First-principles data

r²SCAN with spin-orbit coupling, by independent particles and with the shift to HSE06's gap, at 633 nm predicts that monoclinic BiAuO2 (bismuth gold oxide) in P21/m (gap: HSE06, wavelength: 633, thickness: 500) has a refractive index at 633 nm including spin-orbit coupling (for photon energies below the direct gap) of 2.90 and a birefringence at 633 nm (if below the direct band gap, with SOC) of 0.432.